* barium monotelluride (BaTe) (space group #194), vacancy on the Te sublattice: r2SCAN+rVV10 with HSE06 band edges (remark: further charges may be stable) N_unpaired (q = +2) 0.00, N_unpaired (q = +1) 1, N_unpaired (q = 0) 0.00
* molybdenum osmium boride MoOsB4 (space group #187), (20-21) facet: r2SCAN surface energy per unit area 2.96 J/m²
* Na2UO2(BO3) (space group Cmcm): r2SCAN+U electron effective mass 8.20 m_e
* KNaLaTaO5 (space group #129): r2SCAN energy above the ground-state hull 0.0 meV per atom, energy of cohesion 6.11 eV atom⁻¹, mass density 5.51 g/cc, SOC-corrected formation energy -2.995 eV atom⁻¹